CaGe on SiGe(110) by r²SCAN -> interface energy 0.492 J/m²
CuAl2/AlGaSb2(001) by r²SCAN -> interface energy 0.85 J/m²
CaAg/GaN(000-1) by r²SCAN -> interface energy 1.06 J/m²
Ir2Si/Si(111), with interfacial Sr by r²SCAN -> interface energy -0.66 J/m²
ZrZn on BeTe(110) by r²SCAN -> interface energy 0.20 J/m²
AuIn2/O-terminated diamond(100) by r²SCAN -> interface energy -1.49 J/m²
Yb3Si5/InGaAs2(001) by r²SCAN -> interface energy 0.19 J/m²
NbO/InGaAs2(110) by r²SCAN -> interface energy -0.72 J/m²
Ir2Si/Si(100) by r²SCAN -> interface energy 0.06 J/m²
HfNi2Ga on β-Ga2O3(100) by r²SCAN -> interface energy -0.99 J/m²
TaNi2Ga/GaP(100) by r²SCAN -> interface energy 1.12 J/m²
ZrZn2/AlN(000-1) by r²SCAN -> interface energy 0.89 J/m²
WGe2/H-terminated diamond(111) by r²SCAN -> interface energy 0.31 J/m²
HfGe2 on AlGaN2(0001) by r²SCAN -> interface energy 1.34 J/m²
Mo on BP(001) by r²SCAN -> interface energy 1.15 J/m²
RuAl/CdS(10-10) by r²SCAN -> interface energy 0.85 J/m²
Pb/ZnSe(110) by r²SCAN -> interface energy 0.30 J/m²
Y on AlGaN2(10-10) by r²SCAN -> interface energy -1.88 J/m²
Hf2Ga/InP(100) by r²SCAN -> interface energy -0.29 J/m²
CaSi on Si(110), with segregated Pt by r²SCAN -> interface energy 0.16 J/m²
Mo3Si on InGaAs2(110) by r²SCAN -> interface energy 1.67 J/m²
ScSi/Si(100), with interfacial Ge by r²SCAN -> interface energy 1.04 J/m²
HfAl3 on GaN(000-1) by r²SCAN -> interface energy -0.83 J/m²
Mo3Si/Si(111), with interfacial Ga by r²SCAN -> interface energy 1.22 J/m²
ReSi/Si(100), with interfacial Bi by r²SCAN -> interface energy 1.67 J/m²
ZrSi2/AlAs(110) by r²SCAN -> interface energy 0.90 J/m²
Li/InAlP2(110) by r²SCAN -> interface energy -3.55 J/m²
ZrVSi on AlN(000-1) by r²SCAN -> interface energy 1.91 J/m²
YGa2/3C-SiC(110) by r²SCAN -> interface energy 1.99 J/m²
TiSi on Si(111), with segregated S by r²SCAN -> interface energy 1.01 J/m²
Ca/Ga2AsSb(001) by r²SCAN -> interface energy -3.56 J/m²
LuSi/Si(111), with interfacial Ga by r²SCAN -> interface energy 0.86 J/m²